First-principles data

formula & space group & system & method & remark & result \\
\hline
KLaGeS4 & #4 & electron transport & r2SCAN with spin–orbit coupling & - & highest power factor over relaxation time (300 K) 8.3 ×10¹⁰ W/(m K² s); highest power factor over relaxation time (600 K) 16 ×10¹⁰ W/(m K² s); highest power factor over relaxation time (900 K) 19 ×10¹⁰ W/(m K² s) \\
CoIn4 intermetallic & #139 & - & TM & doubtful: it includes the strain energy of another functional's geometry & formation energy 0.11 eV per atom \\